First-principles data

## Y2O2(CN2) (P63/mmc)
DFT (r2SCAN) results
hole eff. mass (ab plane): 3.1 mₑ
c-axis hole mass mh,c: 2.4 mₑ

## GeSbP (Pm), at 300 K
r²SCAN+rVV10 results
median group velocity of heat-carrying phonons along the direction of lowest thermal conductivity: 1.3 km s⁻¹
median τ of heat-carrying phonons along the direction of lowest κ: 72 ps

## Rb2SiAs2 (Ibam, orthorhombic), at 600 K
r²SCAN+rVV10 results
median speed of heat-carrying phonons along the highest-κ direction: 2.3 km s⁻¹
median lifetime of phonons carrying heat along the best-conducting direction: 3.4 ps

## Co2ZnGa2 (P4/mbm, tetragonal)
DFT (r2SCAN) results
d ln M/d ln V: 1.39
incompressibility K: 143 GPa

## Zr2Pt4Zn3 (C2/m)
DFT (r2SCAN) results
density of states at the Fermi level with spin-orbit coupling: 0.31 per eV per atom
cohesive energy with SOC: 4.84 eV/atom

## Sr2ZnAsP (Cmc21)
r²SCAN and r²SCAN+rVV10 results
largest linear electro-optic coefficient: 0.84 pm/V
max. electro-optic FOM (n³r): 21.3 pm/V
maximum electro-optic figure of merit n³r/ε (ε along the field): 1.26 pm/V

## CoPt2Ni3GeSi5 (Pmm2, orthorhombic)
MACE-MPA-0 (machine-learned potential) results
remark: without LO-TO splitting
highest Γ-point phonon frequency: 370 1/cm

## CaHfO3/CaSnO3 interface, strained to KNbO3 (001)
a dielectric-dependent hybrid+SOC results
remark: this method failed a lab check: barrier for electrons
electron barrier from CaHfO3 into CaSnO3: -2.23 eV

## Zn3BeS4 (R3m)
GW (G₀W₀@r²SCAN) results
calculated minimum vertical gap between the valence and conduction bands: 4.18 eV
quasiparticle renormalization factor Z at the VBM: 0.79
Z_CBM: 0.82
calculated Eg (with SOC): 4.16 eV
calculated minimum vertical band gap in the presence of SOC: 4.16 eV

## Fe4Ru8Ga3Ge (R-3m, rhombohedral)
r²SCAN+SOC results
MAE density: 2.88 MJ/m³
MCA energy: 0.95 meV per magnetic atom

## Y(10-10)–monolayer MoSe2 interface
r²SCAN+rVV10 results
work of adhesion W_adh for rigid separation: 2.187 J/m2
monolayer–substrate separation: 2.055 Å
work function Φ of the contact: 3.492 eV
vacuum level shift on adding the 2D layer: 1.172 eV

## Ba2PtCmO6 (Fm-3m, cubic)
DFT (r2SCAN) results
total moment μ_tot: 6 μB per formula unit
magnetisation μ0M: 0.46 T
spin polarization at the Fermi level: 100 %

## ZnNb6S8 (P-3, trigonal)
DFT (r2SCAN) results
Zn 3d partial density of states at the Fermi level per eV per Zn atom: 0.001
Nb 4d partial density of states at the Fermi level per eV per Nb atom: 0.58
S 3p partial density of states at the Fermi level per eV per S atom: 0.12

## xenon (Fm-3m, cubic)
HSE06+BSE results
lowest direct exciton binding energy: 1.526 eV
energy of the first bright exciton: 5.857 eV
refractive index at 589 nm including excitonic effects: 1.597
measured: Xe (solid, Fm-3m): exciton binding energy 1 eV (Γ(3/2) exciton series, VUV absorption exciton series), refractive index 1.49 (at 488 nm, 60 K)

## RuCoCuAl (P4mm, tetragonal)
DFT (r2SCAN) results
net magnetic moment μ: 0.5 Bohr magnetons per atom

## Rh2Pd4Pt5 (C2/m)
DFT (r2SCAN) results
d ln M/d ln V: 2.95
incompressibility K: 224 GPa

## Pd7InBi2P2 (I4/mmm, tetragonal)
DFT (r2SCAN) results
elastic constant C11: 159 GPa
elastic constant C12: 112 GPa
elastic constant C13: 83.0 GPa
elastic constant C33: 174 GPa
elastic constant C44: 25.5 GPa
elastic constant C66: 74.6 GPa

## LaMgNiSn2 (P4/nmm, tetragonal)
DFT (r2SCAN) results
nearest-neighbour bond length d(Ni–Sn): 2.52 Å
nearest-neighbour bond length d(Mg–Sn): 2.93 Å
nearest-neighbour bond length d(La–Sn): 3.39 Å

## BaNiRhP2 (I-4m2, tetragonal)
DFT (r2SCAN) results
number of electrons in occupied 5p states per Ba atom: 6.0
DOS-weighted average of E − EF over occupied Ba 5p states: -13.98 eV
number of electrons in occupied 3d states per Ni atom: 8.9
DOS-weighted average of E − EF over occupied Ni 3d states: -2.44 eV
number of electrons in occupied 4d states per Rh atom: 8.4
DOS-weighted average of E − EF over occupied Rh 4d states: -3.74 eV

## V4Rh (C2/m, monoclinic)
DFT (r2SCAN) results
atomic volume: 13 Å³ per atom

## MgBeZn2Te4 (R3m, rhombohedral), -2.4% biaxial strain in the (10-10) plane
DFT-PBEsol results
calculated band gap: 1.6 eV

## Sc2NaCuO4 (R-3m), 1 + 1 superlattice
hybrid DFT (HSE06) results
atomic volume: 14 Å³ per atom

## Ti3Te4 (C2/m, monoclinic)
DFT (r2SCAN) results
formation energy: -0.9 eV/atom

## VFeCoGa (P42/mmc)
MACE-MPA-0 (machine-learned potential) results
atomic volume: 12 Å³ per atom